Simulation summary

CdZn2STe2 in I-4m2, +3% uniaxial strain along [001]
functional: vdW-DF-C09
remark: without LO-TO splitting
top zone-centre optical mode: 275 cm-1

EuSi6 in Cmcm
functional: r2SCAN
magnetization: 0.63 T
spin polarization of the density of states at the Fermi level: 26 %

amorphous Ta0.64Y0.31Ti0.05O2.165
functional: r²SCAN+rVV10
remark: a learned potential made the glass
average O Born effective charge Z*: -2.38 e
average Ta Born effective charge Z*: 5.71 e
average Ti Born effective charge Z*: 4.63 e
average Y Born effective charge Z*: 4.08 e

Ca2AgN in R3m
functional: r2SCAN
Ca–N nearest-neighbor distance: 2.41 Å
Ca–Ag nearest-neighbor distance: 3.19 Å

nickeline (NiAs) in P63/mmc
functional: r2SCAN
unsigned quadrupole coupling constant (QCC) of As: 33.8 MHz
highest nuclear quadrupole resonance frequency of arsenic: 16.9 MHz

antiperovskite Sc3SnC, aluminum dissolved at low concentration
functional: r2SCAN
remark: it replaces Sn; with a chemical potential of -2.75 eV for the replaced atom
solution energy relative to the elemental solute: -1.98 eV

SrPt2Cu3 in P6/mmm
functional: r2SCAN
DOS at the Fermi level (SOC included): 0.35 per eV per atom

Ag3Sc(AsO4)2 in C2/m
functional: r2SCAN
band gap pressure coefficient: -7.3 meV/GPa
calculated change in band gap per unit volumetric strain: 0.71 eV
calculated change in the smallest direct energy gap per unit volumetric strain: 0.12 eV
bulk modulus B: 98.2 GPa